First-principles data

- TlNbTe2 [P-6m2], wavelength: 633, thickness: 10: r2SCAN meta-GGA smallest principal plasma frequency ħω_p 2.30 eV, width of the transparency window above the lowest plasmon 0.00 eV, reflectance at 633 nm 36 %, plasmonic figure of merit −ε′/ε″ at 633 nm 0.00, color coordinate L* 66, color coordinate a* -3
- NbW [P4/nmm], (2,2) superlattice: DFT (PBEsol) density ρ 13.96 g/cc, mean distance to the closest neighbouring atom 2.759 angstrom, lattice parameter along the a axis 3.197 angstrom, unit-cell edge length c 6.445 angstrom, average bond length from Nb to its 8 closest atoms 2.793 angstrom, average bond length from W to its 8 closest atoms 2.759 angstrom